Calculations on MgZnO₂ (No. 59) with optB88-vdW yield a volume of the conventional unit cell (8 atoms) of 78.87 Å³.
Calculations on MgHgSeTe (Pmm2) with PET-OMat-S (machine-learned potential) yield a volume of the conventional unit cell (4 atoms) of 128.4 Å³.
With HISS, we obtain for Ta₅W (No. 2) a volume of the conventional unit cell (6 atoms) of 106.3 Å³.
With r2SCAN+rVV10, we obtain for Na₂AgBi (No. 67) a volume of the conventional unit cell of 442.4 Å³ and a number of atoms in the cell of 16.
Calculations on BeAg2SnTe4 (I-4) with CAM-B3LYP yield a volume of the conventional unit cell (Z = 2) of 492.6 Å³ and a volume per atom of 30.79 Å³.
With PBE+U, we obtain for TiGe₂O₆ (No. 5) a volume of the conventional unit cell (Z = 2) of 276.4 Å³ and a volume per atom of 15.36 Å³.
Calculations on K₇AsS₂ (No. 74) with HSE06+D3 yield a volume of the conventional unit cell of 1293 Å³ and a number of atoms in the cell of 40.
With MACE-MPA-0 (machine-learned potential), we obtain for BaScCu₂Si₂ (No. 164) a volume of the conventional unit cell of 123.6 Å³, a number of atoms in the cell of 6 and a volume per atom of 20.59 Å³.